Computed values

We ran derived from VASP (r²SCAN) and from the RPA on formation and cohesion (on r²SCAN's orbitals) on Li6CuGa2 (No. 166) and found that its disagreement between the RPA's formation energy and the functional's is 0.007 eV per atom.